First-principles data

With DFT-PBEsol, we obtain for AgScSnO4 in I-4 a volume of the conventional unit cell (Z = 2) of 245.6 Å³.
Calculations on L12 Fe3Ni with DFT-PBE yield a unit cell volume of 46.38 Å³, a number of formula units Z of 1 and a volume per atom of 11.60 Å³.